DFT results

Compound  Symmetry  Case  Functional  Remark  Result
Ca2 O8 Pt3  R-3m  substitutional yttrium on the calcium site (YCa)  r2SCAN with HSE06 band edges  further charges may be stable  E(+/0) - E_VBM 1.96 eV; E_CBM - E(+/0) 0.95 eV
Hf1 Mg1 Pd1  P4/nmm  -  DFT (r2SCAN)  -  G-modulus 46.2 GPa; Young's modulus 119 GPa; Poisson ratio (ν) 0.28; ρ_calc 9.29 g/cm^3; bulk modulus of elasticity 88.8 GPa; universal elastic anisotropy index 0.70
Rh1 Ru3 V4  P4/mmm  -  DFT (r2SCAN)  -  Néel temperature TN 145 K; magnetic transition temperature (MFA) 245 K; Curie–Weiss θ 160 K; magnon bandwidth 356 meV
Ca1 Co1 Y2  C2/m  -  DFT (r2SCAN)  -  Vzz(Ca) -1.48 ×10²¹ V/m²; calcium electric field gradient (EFG) asymmetry parameter 0.52; Ca NQCC (absolute value) 1.46 MHz; position of the highest-frequency peak in the calcium NQR spectrum 0.305 MHz; Vzz(Co) -3.72 ×10²¹ V/m²; cobalt electric field gradient (EFG) asymmetry parameter 0.77
Cs1 F6 Hf1 Li1  P312  -  SevenNet-0 (machine-learned potential)  -  volume 19.3 Å^3/atom
Hf3 Se8 Ti1  P-3m1  neutral hafnium vacancy (VHf) (site 2 of 2), vs. pure elements, 36 atoms/cell  BEEF-vdW  doubtful: it includes the strain energy of another functional's geometry  ΔEf 6.75 eV
In4AlAs2Sb3  Imm2  -  DFT (PBEsol)  -  formation energy -0.11 eV atom⁻¹
K2Fe3(P2O7)2·2H2O  P21/c  -  r2SCAN+U shifted to the HSE06 gap  -  absorption threshold for vertical transitions at α = 1 μm⁻¹ 5.48 eV; calculated absorption onset relative to the band gap 1.61 eV; absorption threshold for vertical transitions at α = 10 μm⁻¹ 7.18 eV; absorption coefficient at 589 nm from direct transitions 0.00 per μm; ideal solar conversion efficiency of a 0.5 micron thick PV cell without phonon-assisted absorption 0.0 %
O5 Te1 Tl1 V1  Pna21  -  DFT (r2SCAN)  -  ⟨V_Bader⟩(Tl) 29.9 Å³; ⟨V_Bader⟩(V) 6.6 Å³; ⟨V_Bader⟩(Te) 18.3 Å³; ⟨V_Bader⟩(O) 14.0 Å³
Mg3Sn2O7  Cmc21  electrons  HSE06 + SOC  -  S (600 K, doping 1e+18 cm⁻³) -438 μV/K; S (600 K, doping 1e+19 cm⁻³) -246 μV/K; S (600 K, doping 1e+20 cm⁻³) -89 μV/K
NbNiRu  Amm2  -  DFT (r2SCAN)  -  elastic constant C44 133 GPa; elastic constant C55 89.6 GPa; elastic constant C66 139 GPa
Cs2PtC2(10-10) (P-3m1)/lanthanum zirconate (110) (Fd-3m) heterointerface  -  -  r2SCAN+rVV10 with HSE06 band edges  -  valence band offset ΔEv (positive if lower in the substrate) 3.45 eV; conduction band offset ΔEc (positive if lower in the substrate) -0.587 eV
C16H14F3N3O3  P-1  -  r2SCAN+rVV10  -  calculated minimum vertical gap between the valence and conduction bands 3.07 eV
Ba5 Ga5 Pb1  P-6m2  -  DFT (r2SCAN)  -  ⟨q_Bader⟩(Ba) 1.09 e; ⟨q_Bader⟩(Ga) -0.67 e; ⟨q_Bader⟩(Pb) -2.10 e
Cu2 Ir1 Zn1  P4/mmm  -  DFT (r2SCAN)  -  volume 12.6 Å^3/atom
CoRh2Ir  I-4m2  -  rMS-RPBEl  doubtful: it includes the strain energy of another functional's geometry  formation energy -0.01 eV atom⁻¹
Hf3 S8 Ti1  R-3m  -  r2SCAN and r2SCAN+rVV10  -  static dielectric constant ε0 51.9
C1 Mg2 Ni4  I4/mmm  -  DFT (r2SCAN)  -  ρ_calc 5.38 g/cm^3; signed distance to the hull of all other phases (positive above) 230 meV per atom; E_coh per atom 4.17 eV atom⁻¹; N(EF) 0.55 per eV per atom
KAg2VBr6  P1  -  r2SCAN+U+rVV10  -  V–Br nearest-neighbor distance 2.53 angstrom; Ag–Br nearest-neighbor distance 2.78 angstrom; K–Br nearest-neighbor distance 3.12 angstrom
Ge1 N2 S1 Si1  P-1  -  r2SCAN+rVV10  -  volume 14.9 Å^3/atom
Ti6C2O3N  C2/m  -  DFT (r2SCAN)  -  real part of the dielectric constant at a wavelength of 633 nm -3.8; absorptive part ε2 of the complex permittivity for 633 nm light 14
As5 Co5 Ta4  I-4  substitutional tin on the arsenic site (SnAs), 8g (0.09, 0.21, 0.75), in the defect's most favourable growth limit  r2SCAN with HSE06 band edges  further charges may be stable  formation energy in the 0 charge state with the Fermi level at the valence band maximum 0.74 eV; formation energy in the -1 charge state with the Fermi level at the valence band maximum 1.70 eV
(BixSb1−x)2Te3 (x = 0.6335)  R-3m  random substitutional alloy  hybrid DFT (HSE06)  -  calculated bowing parameter b of the energy gap 0.14 eV
Cu2 Hg1 S2 Se2 Sn1  Fmm2  electrons as charge carriers  HSE06 + SOC  -  (PF/τ)_max (300 K) 1.1 ×10¹⁰ W/(m K² s); (PF/τ)_max (600 K) 3.7 ×10¹⁰ W/(m K² s); (PF/τ)_max (900 K) 9.2 ×10¹⁰ W/(m K² s)